Calculated properties

Compound  Symmetry  System  Theory  Result
tetragonal Co2NiSn intermetallic  P4/mmm  -  PBEsol  bulk modulus 196 GPa
tetragonal AlB2N3  I-4m2  +1.5% biaxial strain parallel to (110)  SevenNet-0 (machine-learned potential)  strain energy 4.677 meV atom⁻¹; mean biaxial stress (tension positive) 6.704 GPa
rhombohedral AgZn8Ga6 intermetallic  R-3  -  r2SCAN  Ag-site Vzz -1.54 ×10²¹ V/m²; quadrupole asymmetry parameter for silver 0.00; Ga-site Vzz -4.69 ×10²¹ V/m²; quadrupole asymmetry parameter for gallium 0.57; magnitude of e²qQ/h at the Ga site 19.4 MHz; highest zero-field quadrupole resonance frequency of the Ga nuclei 10.2 MHz
SrLaCuTeS2  Cmcm  -  r2SCAN+rVV10 and r2SCAN  mean longitudinal optical phonon energy 27 meV